Simulation summary

According to r2SCAN, Ce5YN6 (C2/m, no. 12) has a cell volume per atom of 16.1 Å³/atom. At the r²SCAN+rVV10 level, α-V2O5 shows a mh* (∥ c) of 1.1 m_0, a hole effective mass along the a axis of 4.7 m_0 and an effective mass of holes in the b direction of 13 m_0. At the r²SCAN+U level, NiTiF6 (R-3, no. 148) shows a net magnetization of 0.00 μB/atom. According to PBEsol, YAgCuZn (F-43m, no. 216) has a theoretical density of 7.684 g/cm^3, a mean NN distance of 2.838 Å, a unit-cell parameter a of 6.554 Å and an average of the 8 shortest interatomic distances from the Zn site of 2.838 Å.